## In2Rh2Mg (#74)
r2SCAN results
EFG tensor eigenvalue Vzz for Mg: -1.41 ×10²¹ V/m²
EFG asymmetry parameter η at the Mg site: 0.90
absolute value of eQV_zz/h at the magnesium nucleus: 6.80 MHz
highest zero-field quadrupole resonance frequency of the Mg nuclei: 1.83 MHz
EFG tensor eigenvalue Vzz for Rh: -5.79 ×10²¹ V/m²
EFG asymmetry parameter η at the Rh site: 0.07

## TiGa2F6 (#12)
r²SCAN+U+rVV10 results
EFG tensor eigenvalue Vzz for Ga: -5.16 ×10²¹ V/m²
EFG asymmetry parameter η at the Ga site: 0.40
absolute value of eQV_zz/h at the gallium nucleus: 21.3 MHz
highest zero-field quadrupole resonance frequency of the Ga nuclei: 10.9 MHz
EFG tensor eigenvalue Vzz for Ti: -2.09 ×10²¹ V/m²
EFG asymmetry parameter η at the Ti site: 0.72

## SI2O6 (#15)
r²SCAN+rVV10 results
EFG tensor eigenvalue Vzz for S: 0.72 ×10²¹ V/m²
EFG asymmetry parameter η at the S site: 0.75
absolute value of eQV_zz/h at the sulfur nucleus: 1.20 MHz
highest zero-field quadrupole resonance frequency of the S nuclei: 0.657 MHz
EFG tensor eigenvalue Vzz for I: -190 ×10²¹ V/m²
EFG asymmetry parameter η at the I site: 0.16

## Ni4MgYb (#216)
r2SCAN results
EFG tensor eigenvalue Vzz for Yb: 0.00 ×10²¹ V/m²
EFG tensor eigenvalue Vzz for Mg: 0.00 ×10²¹ V/m²
EFG tensor eigenvalue Vzz for Ni: -1.78 ×10²¹ V/m²
EFG asymmetry parameter η at the Ni site: 0.00
absolute value of eQV_zz/h at the nickel nucleus: 6.95 MHz
highest zero-field quadrupole resonance frequency of the Ni nuclei: 3.48 MHz